compound, theory, cell volume V (12 atoms) [Å³]
wolframite InO4Ta, HSE, 144.7